At the r²SCAN+rVV10 level, BaSrBiTaO6 (No. 8) shows a unit-cell volume of 302.6 Å³ and a number of formula units Z of 2. According to r2SCAN, CuNi(OH)2F2 (Fdd2) has a unit-cell volume (64 atoms) of 550.4 Å³. At the r2SCAN level, BiIn2UO8 (Cmmm) shows a unit cell volume (24 atoms) of 334.3 Å³ and a volume per atom of 13.93 Å³. According to HSE12s, Ag3Si (No. 194) has a unit cell volume of 135.9 Å³ and a number of formula units Z of 2.